VPbO3Cl [Pnma]; HSEsol; unit cell volume (24 atoms): 376.8 Å³
weberite-type NbLa3O7 [Pnma]; r²SCAN; unit cell volume: 666.1 Å³; number of formula units Z: 4
Nb2Pd3S8 [P-3m1]; rVV10; unit cell volume (13 atoms): 321.5 Å³
MoTaHf2C4 [R-3m]; r²SCAN; unit cell volume (hexagonal axes, Z = 3): 276.0 Å³
Sc4Se2S3 [C2/m]; r²SCAN; unit cell volume: 367.4 Å³; number of atoms in the cell: 18; volume per atom: 20.41 Å³
Nb6ReAl [Pm-3]; GGA-PBEsol; unit cell volume (8 atoms): 135.2 Å³
GaInAl2N4 [Amm2]; HSE12s+SOC; unit cell volume: 186.9 Å³; number of formula units Z: 2
hexagonal close-packed nickel; EAM (force field); unit cell volume (2 atoms): 21.84 Å³
PdNiIn2 [Fm-3m]; PET-OMAD-S (machine-learned potential); unit cell volume: 258.3 Å³; number of formula units Z: 4
ordered Cu2In0.5Ga0.5 [C2/m]; r²SCAN; unit cell volume (12 atoms): 171.1 Å³
InZr2N MAX phase; GGA-PBEsol; unit cell volume: 135.7 Å³; number of atoms in the cell: 8
WTa7Si16 [P222]; r²SCAN; unit cell volume: 347.0 Å³; number of atoms in the cell: 24
Sc2Co2Ge3 [Cmcm]; PET-OMat-S (machine-learned potential); unit cell volume: 444.2 Å³; number of atoms in the cell: 28
Cd4Pd2Y3 [C2/m]; GGA-PBEsol; unit cell volume (Z = 2): 397.6 Å³; volume per atom: 22.09 Å³
Bi8HgGe7Se20 [P3m1]; LDA; unit cell volume: 880.2 Å³; number of formula units Z: 1
AlBN2 [P3m1]; GGA-PBE; unit cell volume (4 atoms): 33.41 Å³
Fe2CdSrO5 [Cc]; r²SCAN+U; unit cell volume: 463.3 Å³; number of atoms in the cell: 36; volume per atom: 12.87 Å³
rock-salt AlAs [Fm-3m]; GGA-PBE; unit cell volume: 149.9 Å³; number of atoms in the cell: 8; volume per atom: 18.73 Å³
AgCuCl4 [P-1]; r²SCAN+D4; unit cell volume (Z = 1): 134.4 Å³
MoWSe4 [Pmmn]; PBE+D3(BJ); unit cell volume: 237.6 Å³; number of formula units Z: 2
Th3Al2 [P4/mbm]; r²SCAN+SOC; unit cell volume: 275.4 Å³; number of atoms in the cell: 10
WO3 [Pm-3m]; GGA-PBEsol; unit cell volume: 54.33 Å³; number of atoms in the cell: 4
Pd2Y5 [C2/c]; r²SCAN; unit cell volume: 771.1 Å³; number of formula units Z: 4
WNaKCl6 [F-43m]; SevenNet-0 (machine-learned potential); unit cell volume: 976.8 Å³; number of formula units Z: 4
PbRb2Cl2F4 [I4/mmm]; r²SCAN+rVV10; unit cell volume: 474.1 Å³; number of atoms in the cell: 18
Ba3InS4Cl [I4/mcm]; r²SCAN; unit cell volume (Z = 4): 1025 Å³; volume per atom: 28.46 Å³
Pt3Pd3V2 [Fmmm]; r²SCAN+rVV10; unit cell volume (Z = 4): 463.6 Å³
InP (indium phosphide); PET-OMAD-S (machine-learned potential); unit cell volume: 203.3 Å³; number of atoms in the cell: 8
InZn8 [I4/mmm]; r²SCAN; unit cell volume: 281.3 Å³; number of formula units Z: 2
Cu7Ni3 [C2/m]; PET-OMat-S (machine-learned potential); unit cell volume: 228.4 Å³; number of formula units Z: 2
B1 ytterbium telluride; GGA-PBE (remark: doubtful); unit cell volume: 256.0 Å³; number of atoms in the cell: 8
GeSeTe [Immm]; LDA; unit cell volume (Z = 4): 340.8 Å³